1. BaAg7Cl12 [Im-3]: r2SCAN+rVV10 conventional cell volume (Z = 2) 925.2 Å³
2. CSi3 [R3m]: PBEsol volume of the unit cell (hexagonal axes, Z = 3) 171.6 Å³